| Crystal | Symmetry | System | Theory | Remark | Result |
|---|---|---|---|---|---|
| H-type La2Si2O7 | P-1 | electrons | r2SCAN with spin–orbit coupling | The electrons are so heavy that they may hop rather than move in bands, which the calculation assumes | Seebeck coefficient at 900 K (doping 1e+18 per cm³) -930 μV/K; Seebeck coefficient at 900 K (doping 1e+19 per cm³) -732 μV/K; Seebeck coefficient at 900 K (doping 1e+20 per cm³) -533 μV/K; Seebeck coefficient at 900 K (doping 1e+21 per cm³) -334 μV/K |
| Cu2GaAlSe2S2 | C2, No. 5 | CB electrons | HSE06 with spin–orbit coupling | - | Seebeck coefficient at 900 K (doping 1e+18 per cm³) -434 μV/K; Seebeck coefficient at 900 K (doping 1e+19 per cm³) -244 μV/K; Seebeck coefficient at 900 K (doping 1e+20 per cm³) -104 μV/K |
| CuAuAl2O4 | P-6m2, No. 187 | mobile holes (h⁺) | r2SCAN with spin–orbit coupling | The undoped crystal's own electrons and holes change the coefficient by 10 μV/K or more up to 10¹⁸ per cm³ at 900 K, and the second set's often at heavier doping and lower temperature too. Those values hang on the gap, and on giving electrons and holes the same relaxation time. r2SCAN usually makes a gap too narrow. HSE06 gives these bands a gap of 2.11 eV | Seebeck coefficient at 900 K (doping 1e+18 per cm³) 768 μV/K; Seebeck coefficient at 900 K (doping 1e+19 per cm³) 585 μV/K; Seebeck coefficient at 900 K (doping 1e+20 per cm³) 388 μV/K; Seebeck coefficient at 900 K (doping 1e+21 per cm³) 200 μV/K |
| BaWN3 | C2/m, No. 12 | CB electrons | r2SCAN with spin–orbit coupling | The undoped crystal's own electrons and holes change the coefficient by 10 μV/K or more up to 10¹⁸ per cm³ at 900 K, and the second set's often at heavier doping and lower temperature too. Those values hang on the gap, and on giving electrons and holes the same relaxation time. r2SCAN usually makes a gap too narrow. HSE06 gives these bands a gap of 2.02 eV | Seebeck coefficient at 900 K (doping 1e+18 per cm³) -707 μV/K; Seebeck coefficient at 900 K (doping 1e+19 per cm³) -578 μV/K; Seebeck coefficient at 900 K (doping 1e+20 per cm³) -380 μV/K; Seebeck coefficient at 900 K (doping 1e+21 per cm³) -182 μV/K |
| In4As3P | Pmm2 | electrons | HSE06 with spin–orbit coupling | - | Seebeck coefficient at 900 K (doping 1e+18 per cm³) -250 μV/K; Seebeck coefficient at 900 K (doping 1e+19 per cm³) -110 μV/K |
| GeTa2O6 | Cc, No. 9 | CB electrons | HSE06 with spin–orbit coupling | - | Seebeck coefficient at 900 K (doping 1e+18 per cm³) -787 μV/K; Seebeck coefficient at 900 K (doping 1e+19 per cm³) -589 μV/K; Seebeck coefficient at 900 K (doping 1e+20 per cm³) -390 μV/K; Seebeck coefficient at 900 K (doping 1e+21 per cm³) -191 μV/K |
| ordered Ba0.5Ca0.5Te2 | P4/nbm, No. 125 | mobile holes (h⁺) | r2SCAN with spin–orbit coupling | The undoped crystal's own electrons and holes change the coefficient by 10 μV/K or more up to 10¹⁹ per cm³ at 600 K and up to 10¹⁹ at 900 K, and the second set's often at heavier doping and lower temperature too. Those values, of which some even have their sign reversed, hang on the gap, and on giving electrons and holes the same relaxation time. r2SCAN usually makes a gap too narrow. HSE06 gives these bands a gap of 0.80 eV | Seebeck coefficient at 900 K (doping 1e+18 per cm³) -5 μV/K; Seebeck coefficient at 900 K (doping 1e+19 per cm³) 130 μV/K; Seebeck coefficient at 900 K (doping 1e+20 per cm³) 168 μV/K |
| BaAgVS4 | P2_1/m, No. 11 | CB electrons | r2SCAN with spin–orbit coupling | The undoped crystal's own electrons and holes change the coefficient by 10 μV/K or more up to 10¹⁸ per cm³ at 900 K, and the second set's often at heavier doping and lower temperature too. Those values hang on the gap, and on giving electrons and holes the same relaxation time. r2SCAN usually makes a gap too narrow | Seebeck coefficient at 900 K (doping 1e+18 per cm³) -448 μV/K; Seebeck coefficient at 900 K (doping 1e+19 per cm³) -546 μV/K; Seebeck coefficient at 900 K (doping 1e+20 per cm³) -354 μV/K; Seebeck coefficient at 900 K (doping 1e+21 per cm³) -171 μV/K |
| ScTiSbO6 | P-31c, No. 163 | CB electrons | r2SCAN with spin–orbit coupling | - | Seebeck coefficient at 900 K (doping 1e+18 per cm³) -818 μV/K; Seebeck coefficient at 900 K (doping 1e+19 per cm³) -620 μV/K; Seebeck coefficient at 900 K (doping 1e+20 per cm³) -422 μV/K; Seebeck coefficient at 900 K (doping 1e+21 per cm³) -226 μV/K |
| YAP (yttrium orthoaluminate) | - | mobile holes (h⁺) | HSE06 with spin–orbit coupling | - | Seebeck coefficient at 900 K (doping 1e+18 per cm³) 843 μV/K; Seebeck coefficient at 900 K (doping 1e+19 per cm³) 645 μV/K; Seebeck coefficient at 900 K (doping 1e+20 per cm³) 447 μV/K; Seebeck coefficient at 900 K (doping 1e+21 per cm³) 255 μV/K |
| arsenic pentasulfide (As2S5) | C2/c, No. 15 | mobile holes (h⁺) | HSE06 with spin–orbit coupling | - | Seebeck coefficient at 900 K (doping 1e+18 per cm³) 762 μV/K; Seebeck coefficient at 900 K (doping 1e+19 per cm³) 564 μV/K; Seebeck coefficient at 900 K (doping 1e+20 per cm³) 367 μV/K; Seebeck coefficient at 900 K (doping 1e+21 per cm³) 179 μV/K |
| SrNb8O14 | Pbam, No. 55 | mobile holes (h⁺) | r2SCAN with spin–orbit coupling | The undoped crystal's own electrons and holes change the coefficient by 10 μV/K or more up to 10¹⁸ per cm³ at 300 K, up to 10²⁰ at 600 K and up to 10²¹ at 900 K, and the second set's often at heavier doping and lower temperature too. Those values, of which some even have their sign reversed, hang on the gap, and on giving electrons and holes the same relaxation time. r2SCAN usually makes a gap too narrow. HSE06 gives these bands a gap of 0.92 eV | Seebeck coefficient at 900 K (doping 1e+18 per cm³) -215 μV/K; Seebeck coefficient at 900 K (doping 1e+19 per cm³) -208 μV/K; Seebeck coefficient at 900 K (doping 1e+20 per cm³) -96 μV/K; Seebeck coefficient at 900 K (doping 1e+21 per cm³) 181 μV/K |
| CsLiSO3·2H2O | Cm | holes | HSE06 with spin–orbit coupling | - | Seebeck coefficient at 900 K (doping 1e+18 per cm³) 806 μV/K; Seebeck coefficient at 900 K (doping 1e+19 per cm³) 607 μV/K; Seebeck coefficient at 900 K (doping 1e+20 per cm³) 408 μV/K; Seebeck coefficient at 900 K (doping 1e+21 per cm³) 206 μV/K |
| Sr3(BO3)As | P6_3/mmc, No. 194 | mobile holes (h⁺) | r2SCAN with spin–orbit coupling | - | Seebeck coefficient at 900 K (doping 1e+18 per cm³) 765 μV/K; Seebeck coefficient at 900 K (doping 1e+19 per cm³) 567 μV/K; Seebeck coefficient at 900 K (doping 1e+20 per cm³) 368 μV/K; Seebeck coefficient at 900 K (doping 1e+21 per cm³) 168 μV/K |
| La3SbO7 | Cmcm, No. 63 | CB electrons | r2SCAN with spin–orbit coupling | - | Seebeck coefficient at 900 K (doping 1e+18 per cm³) -590 μV/K; Seebeck coefficient at 900 K (doping 1e+19 per cm³) -393 μV/K; Seebeck coefficient at 900 K (doping 1e+20 per cm³) -204 μV/K; Seebeck coefficient at 900 K (doping 1e+21 per cm³) -60 μV/K |
| MgH4C4O6 | C2/c, No. 15 | CB electrons | HSE06 with spin–orbit coupling | - | Seebeck coefficient at 900 K (doping 1e+18 per cm³) -786 μV/K; Seebeck coefficient at 900 K (doping 1e+19 per cm³) -588 μV/K; Seebeck coefficient at 900 K (doping 1e+20 per cm³) -389 μV/K; Seebeck coefficient at 900 K (doping 1e+21 per cm³) -189 μV/K |